Computed values

ZnIn2GeN4 (I-42m) was studied in DFT-r2SCAN (remark: signs depend on the cell's orientation), where its piezo coefficient d14 equals -6.2 pC/N and its piezo coefficient d36 equals -3.6 pC/N.
Y2CP (P1) was studied in DFT-r2SCAN, where its density of states at the Fermi energy equals 0.19 per eV per atom.
Within DFT-r2SCAN, YH2Cl (P6/mmm) is found to have an effective mass of electrons of 0.64 m0.
Within DFT-r2SCAN, Co3Pt5 intermetallic (P4/mmm) is found to have a compression modulus of 239 GPa.
cadmium monoxide (I4/m) was studied in DFT-HSE06, where its calculated smallest direct band-gap energy E_g,dir equals 1.61 eV and its calculated SOC-corrected band gap equals 1.58 eV. When CdO (Fm-3m) is measured, the optical gap is 2.1 eV (mostly optical data, may exceed electronic gap). When CdO (phase not stated) is measured, the smallest direct gap is 2.28 eV (100 K, thermoreflectance).
InAlN2 (I-42d) was studied in DFT-r2SCAN, where its electron occupation of the 5s subshell per indium atom equals 0.8, its band center ε_5s − E_VBM of occupied In states equals -5.30 eV, its electron occupation of the 5p subshell per indium atom equals 1.0, its band center ε_5p − E_VBM of occupied In states equals -2.61 eV, its electron occupation of the 3p subshell per aluminum atom equals 0.9 and its band center ε_3p − E_VBM of occupied Al states equals -3.13 eV.
Within r2SCAN+U+rVV10, sodium mercury manganese chloride (NaHg2MnCl8) (P-1) is found to have a Mn–Cl nearest-neighbor distance of 2.27 Å, a Hg–Cl nearest-neighbor distance of 2.45 Å and a Na–Cl nearest-neighbor distance of 2.74 Å.
Within DFT-r2SCAN, Sc4Pd2Zn (R-3m) is found to have an interband contribution to ε_2 at 0.5 eV of 97, an interband contribution to ε_2 at 0.75 eV of 57, an interband contribution to ε_2 at 1 eV of 35, an interband contribution to ε_2 at 1.25 eV of 21, an interband contribution to ε_2 at 1.5 eV of 13 and an interband contribution to ε_2 at 2 eV of 8.8.
bct In(101) on a cubic PbF2(111) substrate, fit 3 was studied in r2SCAN+rVV10 (remark: this method failed a lab check: work of separation), where its ideal work of separation equals 0.407 J m-2.
Within a fit to the RPA's screening (on r2SCAN's bands), Ga5P3Se3 (Pmm2) is found to have a screening parameter of 1.22 Å⁻¹.
Within r2SCAN+rVV10, cesium thallium tin chloride (CsTlSn2Cl6) (C2/c) is found to have a calculated smallest direct band-gap energy E_g,dir of 2.74 eV and a calculated SOC-corrected band gap of 2.56 eV.
Ta3WRu2 intermetallic (P4/mmm) was studied in DFT-PBEsol, where its atomic volume equals 15.8 Å³/atom.
Within DFT-r2SCAN, calcium aluminum silicide (Ca6AlSi2) (Immm) is found to have a distance to the convex hull of 65 meV atom⁻¹, a cohesive energy E_c of 3.19 eV per atom and a crystal density of 2.03 g/cc.
V2Te2O7F2 (P-1) was studied in r2SCAN+U+rVV10, where its rms displacement u_rms of V along [100] at T = 298 K equals 0.081 Å, its r.m.s. amplitude of vibration of vanadium parallel to the b axis at 298 K equals 0.108 Å, its root-mean-square displacement of vanadium along the c axis at 298 K equals 0.082 Å, its rms displacement u_rms of Te along [100] at T = 298 K equals 0.088 Å, its r.m.s. amplitude of vibration of tellurium parallel to the b axis at 298 K equals 0.111 Å and its root-mean-square displacement of tellurium along the c axis at 298 K equals 0.093 Å.
Within DFT-r2SCAN, CaLa4Ru2 intermetallic (P2_1/m) is found to have an EFG tensor eigenvalue V_zz for Ca of 2.60 ×10²¹ V/m², an asymmetry parameter of the electric field gradient at Ca of 0.25, a size of the Ca NMR quadrupolar coupling C_Q of 2.57 MHz and a highest pure quadrupole resonance frequency of calcium of 0.547 MHz.
CaNi2CuGa4 intermetallic (R-3m) was studied in DFT-r2SCAN, where its ρλ along the worst axis equals 29.0 ×10⁻¹⁶ Ω m².
Within DFT-r2SCAN, Zr6Cu16Al7 intermetallic (Fm-3m) is found to have a compression modulus of 142 GPa.
Within DFT-PBEsol, TaNb2W3 intermetallic (P4/mmm) (remark: without LO-TO splitting) is found to have a highest Γ-point phonon frequency of 250 cm^-1.
Ta10CoCu intermetallic (C2/m) was studied in DFT-r2SCAN, where its crystal density equals 15.75 g/cc, its average nearest-neighbour interatomic distance equals 2.752 Å, its a-axis length equals 8.988 Å, its b-axis length equals 8.991 Å, its unit-cell edge length c equals 5.519 Å and its β angle of the conventional unit cell equals 114.0 degrees.
Within DFT-r2SCAN, Na2NbO3F (P4/nmm) is found to have a distance to the convex hull of 57 meV atom⁻¹, a cohesive energy E_c of 5.31 eV per atom and a crystal density of 3.68 g/cc.
Within DFT-PBEsol, barium copper hafnium selenide (BaCu2HfSe4) (I222) is found to have an atomic volume of 25.5 Å³/atom.
Y2PdAl3 (P63/mmc) was studied in DFT-r2SCAN, where its mean net atomic charge of Y from Bader analysis equals 1.46 e, its mean net atomic charge of Pd from Bader analysis equals -2.33 e and its mean net atomic charge of Al from Bader analysis equals -0.20 e.
Sc4FeRh5 intermetallic (P4/mmm) was studied in DFT-r2SCAN (remark: metallic, and in good metals electrons carry most of the heat), where its bulk-to-shear modulus ratio equals 2.32, its longitudinal sound velocity equals 5.63 km s⁻¹, its transverse elastic wave velocity v_t equals 2.94 km s⁻¹, its mean sound velocity v_m equals 3.29 km s⁻¹, its Debye temperature (Θ_D) equals 390 K and its minimum lattice contribution to the thermal conductivity equals 1.0 W m-1 K-1.
Within r2SCAN+rVV10, brannerite-type magnesium metavanadate (C2/m) (at 300 K) is found to have a median phonon group velocity (heat-carrying modes, minimum-κ direction) of 1.8 km s⁻¹ and a median τ of heat-carrying phonons along the direction of lowest κ of 3.5 ps.
Within r2SCAN+rVV10, Bi4GeTe6S (P-3m1) is found to have a ∂E_g/∂p of -72.5 meV/GPa, a calculated ∂E_g/∂(ln V) of 2.15 eV, a calculated hydrostatic deformation potential of the lowest direct gap (dE/d ln V) of 2.15 eV and an inverse volume compressibility of 29.7 GPa.
Cu2Ag3Au4 (C2/m) was studied in DFT-r2SCAN, where its bare plasma frequency ω_pl equals 7.70 eV, its rms Fermi velocity ⟨v_F²⟩^(1/2) equals 11.8 ×10⁵ m/s, its λ × ρ_0 equals 10.1 ×10⁻¹⁶ Ω m², its smallest principal plasma frequency equals 7.05 eV, its maximum plasma frequency equals 8.03 eV and its resistivity–mean free path product along the best axis equals 9.34 ×10⁻¹⁶ Ω m².
Within RPBE, a (0 0 1)-oriented surface of gadolinium cobalt nickel boride (GdCo2Ni2B) (Cmm2) is found to have a RPBE molecular adsorption energy of N2 of -0.57 eV.
Within r2SCAN + SOC, Rb2SiH4 (P2_1/m) is found to have a bandgap (r2SCAN, SOC included) of 3.18 eV.
Within DFT-r2SCAN, scandium tantalum phosphide (ScTaP) (Pnma) is found to have a size of the Ta NMR quadrupolar coupling C_Q of 607 MHz, a highest pure quadrupole resonance frequency of tantalum of 130 MHz, an EFG tensor eigenvalue V_zz for P of 2.15 ×10²¹ V/m² and an asymmetry parameter of the electric field gradient at P of 0.31.
barium silver copper chloride (BaAgCu2Cl6) (P-1) was studied in r2SCAN+U+rVV10, where its μ_Ag equals 0.18 μB and its μ_Cu equals 0.22 μB.
La2IrPdSi4 (Amm2) was studied in DFT-r2SCAN (remark: metallic, and in good metals electrons carry most of the heat), where its bulk-to-shear modulus ratio equals 2.14, its longitudinal sound velocity equals 5.17 km s⁻¹, its transverse elastic wave velocity v_t equals 2.77 km s⁻¹, its mean sound velocity v_m equals 3.09 km s⁻¹, its Debye temperature (Θ_D) equals 342 K and its minimum lattice contribution to the thermal conductivity equals 0.82 W m-1 K-1.
Within HSE06@PBE, LaSO (Cmce) is found to have a calculated smallest valence-to-conduction band gap at the same k-point of 3.145 eV.